DFT results

Formula; Space group; Method; Remark; Result
Co1 Ru1 Sc6; I4/mmm; r²SCAN; -; average spin moment ms per Co site including the moments it induces 3.24 μB
Cr1 Er1 O4; I4122; r2SCAN+U; -; average spin moment ms per Cr site including the moments it induces 1 μB
Ca1 F6 Rb2 V1; Fm-3m; r2SCAN+U; -; average spin moment ms per V site including the moments it induces 3 μB
VP2O7; P-1; r2SCAN+U; -; average spin moment ms per V site including the moments it induces 1 μB
Ca1 Ge2 Mn1 O6; C2/c; r2SCAN+U; -; average spin moment ms per Mn site including the moments it induces 5 μB
F6 Pd1 Rb1 Rh1; Imma; r²SCAN; -; average spin moment ms per Pd site including the moments it induces 2 μB
Ni1 Rh6 W1; C2/m; r²SCAN; -; average spin moment ms per Ni site including the moments it induces 0.76 μB
Cr2 F8 Mn1; I-42m; r2SCAN+U; -; "average spin moment ms per Mn site including the moments it induces 5 μB; average spin moment ms per Cr site including the moments it induces 3 μB"
Au1 Ni4 Sc1; F-43m; r²SCAN; -; average spin moment ms per Ni site including the moments it induces 0.31 μB
Cr4 Mo1 Zr1; F-43m; r²SCAN; The state that began with all its spins parallel has lost its moments, and lies 2.7 meV per spin above this order in r2SCAN, which is far less than parallel spins do in the model. So its spins don't follow the model, and none of these values can be relied on; average spin moment ms per Cr site including the moments it induces 0.78 μB
Ag2 Cu1 O4 Pt1; P2/m; r²SCAN; -; average spin moment ms per Cu site including the moments it induces 0.75 μB
Ge1 O5 Ru1 Sr1; C2/c; r²SCAN; -; average spin moment ms per Ru site including the moments it induces 1.34 μB
LiCoPaO4; Imma; r2SCAN+U; -; average spin moment ms per Co site including the moments it induces 3 μB
Ni1 Np1 O6 Y1; P-31c; r2SCAN+U; -; average spin moment ms per Ni site including the moments it induces 2 μB
CrS2IO8; C2/m; r2SCAN+U; -; average spin moment ms per Cr site including the moments it induces 3 μB
Cl2 Eu1 H2 Ni1 O2; P3m1; r2SCAN+U; -; "average spin moment ms per Eu site including the moments it induces 6.99 μB; average spin moment ms per Ni site including the moments it induces 1.99 μB"
MnSn2O6; P42/mnm; r2SCAN+U; -; average spin moment ms per Mn site including the moments it induces 3 μB
Li1 Mg1 O4 Pt1; Imma; r²SCAN; -; average spin moment ms per Pt site including the moments it induces 0.97 μB
Co5 Ta1 V2; I4/mmm; r²SCAN; -; average spin moment ms per V site including the moments it induces 0.59 μB
Cr1 P2 Rb1 Se7; C2; r2SCAN+rVV10; -; average spin moment ms per Cr site including the moments it induces 3 μB
Mg1 Mn1 O3; Pnma; r2SCAN+U; -; average spin moment ms per Mn site including the moments it induces 3 μB
Rb2AgBrCl3; Amm2; r2SCAN+rVV10; -; average spin moment ms per Ag site including the moments it induces 1 μB
Co1 Si1 Zr2; Amm2; r²SCAN; -; average spin moment ms per Co site including the moments it induces 1.2 μB
Br4 Mn1; P2/c; r²SCAN; -; average spin moment ms per Mn site including the moments it induces 3 μB
B4 Cr2 Sc1; Immm; r²SCAN; The state that began with all its spins parallel has moments of quite other sizes, and lies 99 meV per spin above this order in r2SCAN, which is far less than in the model. So its spins don't follow the model, and none of these values can be relied on; average spin moment ms per Cr site including the moments it induces 2.01 μB
Sr3Co2O4Cl2; I4/mmm; r²SCAN; -; average spin moment ms per Co site including the moments it induces 2.81 μB
K2MnF5·H2O; P21/m; r2SCAN+U; -; average spin moment ms per Mn site including the moments it induces 4 μB
Fe1 Mn1 P2 Y1; I-4m2; r²SCAN; With all its spins parallel, the crystal lies 11 meV per spin above this order in r2SCAN, which is far less than in the model. So its spins don't follow the model, and none of these values can be relied on; "average spin moment ms per Mn site including the moments it induces 2.7 μB; average spin moment ms per Fe site including the moments it induces 1.92 μB"
SrRuO3; Cmcm; r²SCAN; -; average spin moment ms per Ru site including the moments it induces 1.73 μB
Ir1 Ni2; Cmcm; r²SCAN; -; average spin moment ms per Ir site including the moments it induces 0.41 μB
Mn(OH)Br; C2/m; r2SCAN+U+rVV10; -; average spin moment ms per Mn site including the moments it induces 5 μB
Fe1 Ge2 Ir1 La1; I-4m2; r²SCAN; -; average spin moment ms per Fe site including the moments it induces 3.11 μB